Computed values

formula  symmetry  case  functional  remark  formation energy [eV/atom]  observed
Rb3Cu2PdCl9  P-3m1  -  r2SCAN meta-GGA  -  -1.36  -
NaPrW2O8  No. 12  -  r2SCAN meta-GGA  -  -2.71  -
Bi4Sb2S9  No. 15  -  r2SCAN+rVV10  -  -0.34  -
YPd2GeSi  No. 129  -  r2SCAN meta-GGA  -  -0.87  -
TiNb2Si2  P4/mbm  -  PET-OMat-S (machine-learned potential)  -  -0.74  -
HoIn3  No. 221  -  r2SCAN meta-GGA  -  -0.52  -
ZrNbTe4  P2/m  -  r2SCAN+rVV10  -  -0.76  -
SrRuTeO6  No. 149  -  r2SCAN meta-GGA  -  -1.71  -
WZnAl2  No. 119  -  DFT-LDA  -  -0.11  -
C12H20  No. 2  -  r2SCAN+rVV10  -  -0.13  -
Rh2MoAl  No. 123  -  r2SCAN meta-GGA  -  -0.65  -
TaNbVW  No. 216  -  r2SCAN meta-GGA  -  -0.04  -
C14H18Ag2Cl4N2  C2/m  -  HSE06+D3(BJ)  doubtful: it includes the strain energy of another functional's geometry  -0.15  -
Ti2Mn3Au  P63/mmc  -  MACE-MPA-0 (machine-learned potential)  -  -0.20  -
ThReCl  No. 164  -  r2SCAN+rVV10  -  -1.13  -
L21 Pd2TiIn  -  -  GGA-PBE  -  -0.57  -
LaCu10Ag  Pmmm  -  r2SCAN meta-GGA  -  -0.02  -
Pb5S2I6  C2/m  -  PBE+D3  -  -0.61  -
Ru2P2SeS  No. 7  2 + 2 superlattice  HSE06 hybrid DFT  -  -0.69  -
LaBiO2S  No. 11  -  MACE-MPA-0 (machine-learned potential)  -  -2.15  -
SrAu9In2  No. 166  -  r2SCAN meta-GGA  -  -0.27  -
CsGeTeS2  No. 1  -  WC  doubtful: it includes the strain energy of another functional's geometry  -0.57  -
Sc2Ge1.3Si0.7O7  No. 12  chemically disordered alloy  r2SCAN meta-GGA  -  -3.00  -
Y4RuSe2  No. 63  -  r2SCAN+rVV10  -  -1.24  -
La3YGe2  Immm  -  r2SCAN meta-GGA  -  -0.72  -
ZrSi  No. 216  -  DFT-LDA  -  0.50  ZrSi (phase not stated): formation enthalpy = -155 kJ/mol, or -0.802 eV/atom (298 K)
Y2Sc3Ge4  No. 62  -  r2SCAN meta-GGA  -  -1.01  -
Gd0.25Nb0.75B2  No. 191  chemically disordered alloy  r2SCAN meta-GGA  -  -0.70  -
LaCu2Zn2B  P4/mmm  -  GGA-PBEsol  -  -0.11  -
Ca3HfO5  No. 2  -  r2SCAN meta-GGA  -  -3.42  -
KNaTeBr4Cl2  No. 5  -  DFT-LDA  doubtful: it relaxed to a cell whose proportions differ from the given one's by over 8%  -1.28  -
Zr3S2Se4  P-3m1  -  r2SCAN+D3(BJ)  -  -1.68  -